1. Rh3Sn [I4/mmm]: r²SCAN largest local moment 0.45 μ_B, saturation magnetization 0.17 T, magnitude of the spin polarization at the Fermi level 52 %, ferromagnetic stabilization energy relative to the lowest competing magnetic order 7 meV per magnetic atom